Computed values

Compound & Symmetry & System & Functional & Surface electron affinity [eV] & lab value \\
\hline
1T-SnSe2 & P-3m1 & (01-13) surface, ending in Se over Sn, from the bulk band edges & r²SCAN+rVV10 & 5.27 & SnSe2 (P-3m1): surface electron affinity 5.18 eV (n-type) \\
La3MoO7 & Cmcm & (110) surface, ending in half a plane of O over 2 O and La, from the bulk band edges & r²SCAN+U & 3.31 & - \\
AsPO5 & P212121 & (001) face, terminated by 2 O, with As beneath, from the bulk band edges & r²SCAN & 6.98 & - \\
B1 RbF & - & (100) face, RbF-terminated, with RbF beneath, from the bulk band edges & HSE06 & -0.44 & - \\
Ba4SbBr5 & C2/m & (110) face, 14.2 Å thin film & HSE12 & 1.96 & - \\
ordered Sc0.125Ga0.875N & Cm & (021) face, ScGa3N4-terminated, with Ga4N4 beneath, from the bulk band edges & r²SCAN & 2.58 & - \\
pyrite-type SnO2 & Pa-3 & (100) face, O-terminated, with Sn beneath, from the bulk band edges & r²SCAN & 6.69 & SnO2 (P42/mnm): surface electron affinity 4.8 eV \\
Sc2Se3 & Fddd & (103) surface, ending in Sc2Se3 over Sc2Se3, from the bulk band edges & HSE06 & 4.24 & - \\
Ba3Zn6Si4TeO20 & C2/m & (110) surface, ending in O (out of ZnO) over Te, O, ZnO and O, from the bulk band edges & r²SCAN & 2.59 & - \\
MgHg2ZnS4 & R3m & (11-20) face, 4.0 Å thin film & r²SCAN & 3.49 & - \\
Sb2Se3 & C2/m & (20-1) face, Se-terminated, with Sb beneath, from the bulk band edges & r²SCAN+rVV10 & 4.24 & Sb2Se3 (Pnma): surface electron affinity 4.15 eV \\
antifluorite Rb2O & - & (110) face, Rb2O-terminated, with Rb2O beneath, from the bulk band edges & r²SCAN+rVV10 & 0.52 & - \\
Sc2GeO5 & C2/c & (001) face, GeO-terminated, with Sc beneath, from the bulk band edges & r²SCAN & 1.58 & - \\
InAl3P3Sb & R3m & (11-20) surface, 6.1 Å film & optPBE-vdW & 5.00 & - \\
RbKNaSb & F-43m & (110) face, 5.8 Å thin film & PBEsol & 1.79 & - \\
ZnInGaO4 & Cmcm & (001) face, terminated by a half layer of InO2, with ZnGaO2 beneath, from the bulk band edges & HSE06 & 4.11 & - \\
ordered AlSb0.25As0.75 & P-43m & (110) face, Al2As2-terminated, with Al2SbAs beneath, from the bulk band edges & r²SCAN+rVV10 & 4.28 & - \\
CsMn2V2O7Cl & Pma2 & (001) face, Cs-terminated, with 2 O beneath, from the bulk band edges & r²SCAN+U & 1.26 & - \\
C12H8MnN4S2 & C2/c & (010) face, terminated by 4 H (out of MnH4S2), with 2 C, 2 C, 2 C, 2 C, 2 H, C2N2, 2 H, MnS2 (out of MnH4S2) and 2 C beneath, from the bulk band edges & r²SCAN+rVV10 & 1.29 & - \\
ScRhO3 & P21/c & (001) face, terminated by a half layer of O, with Sc, Sc, 2 O, 2 O, 4 Rh, 2 O, 2 O, Sc, Sc and 4 O beneath, from the bulk band edges & r²SCAN & 3.35 & - \\
Ba2ZnGe2O7 & P-421m & (110) surface, ending in Ba over 2 O, from the bulk band edges & r²SCAN & 1.18 & - \\
La2ZnSnO6 & R-3 & (11-20) face, terminated by 2 O, with O beneath, from the bulk band edges & r²SCAN & 2.35 & - \\
C10H12CdN4O4 & P-1 & (01-1) face, H-terminated, with N, H, H, CNH (out of CONH), C, H, 2 C (out of C3O), 2 H, C3O, CON (out of CONH), H and N beneath, from the bulk band edges & HSE06 & 0.89 & - \\
ZnAl2GeN4 & I-42m & (110) surface, ending in ZnGeN2 over N, from the bulk band edges & HSE06 & 2.68 & - \\